r2SCAN gives Ca2YW2O8(AsO4) (space group I41/a, #88) an occupation n_4d per Y atom of 1.1, a band center ε_4d − E_VBM of occupied Y states of -2.87 eV, an occupation n_5d per W atom of 3.1, a band center ε_5d − E_VBM of occupied W states of -3.77 eV, an occupation n_4s per As atom of 0.5 and a band center ε_4s − E_VBM of occupied As states of -8.07 eV. r2SCAN predicts that ScZr4P5 (space group I4/mmm, #139) has an occupation n_3d per Sc atom of 1.9, a centre of gravity of the occupied Sc 3d states with respect to the Fermi energy of -3.27 eV, an occupation n_4d per Zr atom of 3.1, an occupation n_3p per P atom of 3.9 and a centre of gravity of the occupied P 3p states with respect to the Fermi energy of -3.98 eV. r2SCAN predicts that Mg2Zn (space group P-62m) has an occupation n_3d per Zn atom of 10 and a centre of gravity of the occupied Zn 3d states with respect to the Fermi energy of -7.60 eV. r2SCAN gives Mg3Ni4In (space group P4/mmm, #123) an occupation n_3d per Ni atom of 9.1, a centre of gravity of the occupied Ni 3d states with respect to the Fermi energy of -1.81 eV, an occupation n_5s per In atom of 1.4, a centre of gravity of the occupied In 5s states with respect to the Fermi energy of -6.62 eV, an occupation n_5p per In atom of 3.1 and a centre of gravity of the occupied In 5p states with respect to the Fermi energy of -3.51 eV. r2SCAN predicts that YMgPd4Zn2 (space group R-3m, #166) has an occupation n_4d per Y atom of 2.1, a centre of gravity of the occupied Y 4d states with respect to the Fermi energy of -2.86 eV, an occupation n_4d per Pd atom of 9.5, a centre of gravity of the occupied Pd 4d states with respect to the Fermi energy of -3.29 eV, an occupation n_3d per Zn atom of 10 and a centre of gravity of the occupied Zn 3d states with respect to the Fermi energy of -7.34 eV. r2SCAN+rVV10 gives Sr3CaRh (space group C2221, #20) an occupation n_4d per Rh atom of 9.2 and a centre of gravity of the occupied Rh 4d states with respect to the Fermi energy of -1.75 eV. r2SCAN gives Ti4Co8Ga3Ge (space group R-3m, #166) an occupation n_4p per Ga atom of 2.8, a centre of gravity of the occupied Ga 4p states with respect to the Fermi energy of -3.62 eV, an occupation n_4s per Ge atom of 1.4, a centre of gravity of the occupied Ge 4s states with respect to the Fermi energy of -10.20 eV, an occupation n_4p per Ge atom of 3.3 and a centre of gravity of the occupied Ge 4p states with respect to the Fermi energy of -4.50 eV. r2SCAN+rVV10 gives CaAu2Cl8 (space group C2/c) an occupation n_5d per Au atom of 9.0, a band center ε_5d − E_VBM of occupied Au states of -3.60 eV, an occupation n_3p per Cl atom of 5.4 and a band center ε_3p − E_VBM of occupied Cl states of -1.73 eV. r2SCAN+rVV10 gives LaScC (space group Pmmn, #59) an occupation n_5d per La atom of 2.1, a centre of gravity of the occupied La 5d states with respect to the Fermi energy of -1.45 eV, an occupation n_4f per La atom of 0.1, a centre of gravity of the occupied La 4f states with respect to the Fermi energy of -1.51 eV, an occupation n_3d per Sc atom of 1.6 and an occupation n_2p per C atom of 3.4. r2SCAN gives LaInGaSn (space group Pmmm, #47) an occupation n_5s per Sn atom of 1.4, a centre of gravity of the occupied Sn 5s states with respect to the Fermi energy of -7.06 eV, an occupation n_5p per Sn atom of 2.4 and a centre of gravity of the occupied Sn 5p states with respect to the Fermi energy of -2.47 eV. r2SCAN+U gives Ce4Pu3O12 (space group P-1) an occupation n_5f per Pu atom of 4.9, a centre of gravity of the occupied Pu 5f states with respect to the Fermi energy of -2.18 eV, an occupation n_2p per O atom of 4.7 and a centre of gravity of the occupied O 2p states with respect to the Fermi energy of -4.07 eV. r2SCAN predicts that LiAcIr2Ga2 (space group P-3m1) has an occupation n_4s per Ga atom of 1.2, a centre of gravity of the occupied Ga 4s states with respect to the Fermi energy of -6.89 eV, an occupation n_4p per Ga atom of 2.1 and a centre of gravity of the occupied Ga 4p states with respect to the Fermi energy of -3.38 eV. r2SCAN+U predicts that 2H-AgFeO2 has an occupation n_4d per Ag atom of 9.7, a band center ε_4d − E_VBM of occupied Ag states of -3.20 eV, an occupation n_3d per Fe atom of 5.6, a band center ε_3d − E_VBM of occupied Fe states of -6.20 eV, an occupation n_2p per O atom of 5.2 and a band center ε_2p − E_VBM of occupied O states of -3.46 eV. r2SCAN gives Pt8Zn2Si (space group C2/m, #12) an occupation n_5d per Pt atom of 9.1, a centre of gravity of the occupied Pt 5d states with respect to the Fermi energy of -3.21 eV, an occupation n_3d per Zn atom of 10, a centre of gravity of the occupied Zn 3d states with respect to the Fermi energy of -7.08 eV, an occupation n_3p per Si atom of 2.7 and a centre of gravity of the occupied Si 3p states with respect to the Fermi energy of -5.43 eV. r2SCAN predicts that KLi3TiO4 (space group P-1) has an occupation n_3p per K atom of 6.0, a band center ε_3p − E_VBM of occupied K states of -11.57 eV, an occupation n_3d per Ti atom of 2.2, a band center ε_3d − E_VBM of occupied Ti states of -1.99 eV, an occupation n_2p per O atom of 5.2 and a band center ε_2p − E_VBM of occupied O states of -1.30 eV. r2SCAN+rVV10 gives K2MgZr2Se6 (space group C2/m, #12) an occupation n_3p per K atom of 6.0, a band center ε_3p − E_VBM of occupied K states of -13.63 eV, an occupation n_4d per Zr atom of 2.6, an occupation n_4p per Se atom of 4.9 and a band center ε_4p − E_VBM of occupied Se states of -2.10 eV.